cubic TiGeO4 [F-43m]; DFT-r2SCAN; crystallographic density Dx 2.265 g/cm3; average nearest-neighbor distance ⟨dNN⟩ 1.743 Å; mean interatomic distance between titanium and its 4 nearest neighbouring atoms 1.796 Å; mean interatomic distance between germanium and its 4 nearest neighbouring atoms 1.732 Å
trigonal Ni3Mo2N4 [P-31m]; DFT-r2SCAN; crystallographic density Dx 8.02 g/cm3; formation energy with respect to competing phases 130 meV per atom; cohesive energy of the solid 5.09 eV per atom; density of states at the Fermi energy 0.25 per eV per atom
triclinic Ba2CaRuSb3 [P1]; DFT-r2SCAN; crystallographic density Dx 5.62 g/cm3; formation energy with respect to competing phases 80 meV per atom; cohesive energy of the solid 3.82 eV per atom; density of states at the Fermi energy 0.21 per eV per atom
monoclinic AcNi2Si2 [C2/c]; DFT-r2SCAN; crystallographic density Dx 7.64 g/cm3; formation energy with respect to competing phases -12 meV per atom; cohesive energy of the solid 5.15 eV per atom; density of states at the Fermi energy 0.47 per eV per atom